At the BEEF-vdW level, orthorhombic HgAu<sub>2</sub>Pt (space group Cmm2, no. 35) shows a conventional cell volume (Z = 2) of 150.9 Å³ and a volume per atom of 18.86 Å³. At the r²SCAN+rVV10 level, orthorhombic Sr<sub>2</sub>Te<sub>5</sub>Cl<sub>2</sub> (space group Cmcm, no. 63) shows a unit cell volume (36 atoms) of 1108 Å³ and a volume per atom of 30.78 Å³.